1. Ag7Ga (space group Pmmm): HSE06 hybrid DFT calculated band gap 0.00 eV
2. Ru2VO6 (space group P42/mnm, No. 136): HSE06 hybrid DFT lowest optical phonon at the zone centre (negative if imaginary) -204.8 cm⁻¹
3. SrSn (space group Pnma, No. 62): r2SCAN meta-GGA interband ε2 (3 eV) 15, interband ε2 (5 eV) 5.2
4. LaNiCuGa (space group R3m), Pt substituting for Ni, 1 in 8: PET-OMat-S (machine-learned potential) substitution energy -0.98 eV
5. Sr3Sc2O6 (space group I4/mmm, No. 139), Sc-site Mg (Mg_Sc): r2SCAN with HSE06 band edges zero phonon line (electron capture at charge 0) 3.34 eV, relaxation energy (electron capture at charge 0) 1.02 eV, mean phonon energy (electron capture at charge 0) 57 meV, lower bound on the Huang Rhys factor (electron capture at charge 0) 17.9, classical barrier to nonradiative capture (electron capture at charge 0) 1.33 eV, emission peak if radiative (electron capture at charge 0) 2.33 eV
6. zinc-blende InP (space group F-43m), Cd on In's site next to P on In's site: HSE06 hybrid DFT binding energy (positive if they attract) (Fermi level at the valence band's top) 0.63 eV, binding energy (positive if they attract) (Fermi level at mid-gap) 0.63 eV, binding energy (positive if they attract) (Fermi level at the conduction band's bottom) 0.17 eV, binding energy (positive if they attract) (between neutral defects) 1.48 eV
7. MnCoAl (space group P4mm): r2SCAN meta-GGA shear modulus 90 GPa, Young's modulus 215 GPa
8. Ge/Si0.1875Ge0.8125 on Si0.1875Ge0.8125(001): HSE06 + SOC electron barrier from the first layer into the second 0.023 eV, hole barrier from the first layer into the second 0.193 eV, calculated first layer's gap 0.710 eV, calculated second layer's gap 0.926 eV